First-principles data

1. Ti4Si (R-3m): r²SCAN unit-cell volume (hexagonal axes) 243.2 Å³, number of atoms in the cell 15
2. OsPt5 (Cmmm): mBEEF unit-cell volume 172.9 Å³, number of atoms in the cell 12
3. PuIn₂Sb (P4/mmm): r²SCAN unit-cell volume 102.3 Å³, number of atoms in the cell 4
4. Zr₃CoGe₃ (C2/m): r²SCAN unit-cell volume 487.8 Å³, number of atoms in the cell 28
5. Mn2InGa (P4/mmm): PET-OMat-S (machine-learned potential) unit-cell volume 61.48 Å³, number of atoms in the cell 4
6. rock-salt titanium monocarbide: GGA-PBEsol unit-cell volume 79.22 Å³, number of atoms in the cell 8, volume per atom 9.902 Å³
7. L12 trinickel silicide: GGA-PBEsol unit-cell volume (Z = 1) 41.46 Å³
8. 3C-SiC (F-43m): GGA-PBE unit-cell volume (8 atoms) 85.32 Å³